Task: estimate the PBEsol result for Li4CuNCl2 [Immm, #71].
Answer: unit cell volume (Z = 2) 245.1 Å³

Task: estimate the HISS+SOC result for WMoRuCu [Pmm2, #25].
Answer: unit cell volume (Z = 1) 55.86 Å³

Task: estimate the MACE-MPA-0 (machine-learned potential) result for Rh7Co [Fm-3m, #225] (remark: not the ground state).
Answer: unit cell volume 446.0 Å³, number of formula units Z 4 and volume per atom 13.94 Å³

Q: What does HISS give for Ti2WNbC4 [P4mm]?
A: The unit cell volume is 81.45 Å³, the number of formula units Z is 1 and the volume per atom is 10.18 Å³.

Task: estimate the PBEsol result for Sr2HfMnO6 [P4/mmm, #123] (remark: not the ground state).
Answer: unit cell volume (10 atoms) 124.0 Å³ and volume per atom 12.40 Å³

Q: What does PBEsol give for In4B2P5As [P3m1]?
A: The unit cell volume (Z = 1) is 251.8 Å³.

Q: What does B3LYP give for wolframite-type gallium tantalate?
A: The unit cell volume (Z = 2) is 130.4 Å³ and the volume per atom is 10.87 Å³.

Task: estimate the MACE-MPA-0 (machine-learned potential) result for Zr3NbO8 [R-3m, #166].
Answer: unit cell volume (hexagonal axes, Z = 3) 403.2 Å³

Task: estimate the PBEsol result for rock-salt LaP [Fm-3m].
Answer: unit cell volume 213.7 Å³ and number of formula units Z 4

Task: estimate the PBEsol result for BaCuGe3 [I4mm].
Answer: unit cell volume 206.6 Å³ and number of atoms in the cell 10

Task: estimate the SOGGA result for Ag3Al5 [Cmm2, #35].
Answer: unit cell volume 257.5 Å³, number of atoms in the cell 16 and volume per atom 16.09 Å³

Q: What does CHGNet 0.3.0 (machine-learned potential) give for MnFePd3Ni3 [Pmmm]?
A: The unit cell volume is 104.5 Å³ and the number of atoms in the cell is 8.

Q: What does SevenNet-0 (machine-learned potential) give for ZrTi3O8 [I-42m, #121]?
A: The unit cell volume is 253.7 Å³, the number of formula units Z is 2 and the volume per atom is 10.57 Å³.

Q: What does OFR2 give for Cu3NiAl6 [Amm2]?
A: The unit cell volume is 267.1 Å³ and the number of atoms in the cell is 20.

Q: What does r2SCAN give for La2SiO2 [I4/mmm, #139]?
A: The unit cell volume (Z = 2) is 223.9 Å³.

Q: What does PBE give for SmPdGa3 [I-4m2, #119]?
A: The unit cell volume is 197.9 Å³ and the number of atoms in the cell is 10.